{"formula": "MnFe2CoRh2", "sg": "P-3m1", "xc": "DFT (r2SCAN)", "net magnetic moment μ [μB/atom]": 2.32}
{"formula": "NaLi4", "sg": "I4/mmm", "xc": "DFT (r2SCAN)", "net magnetic moment μ [μB/atom]": 0.00}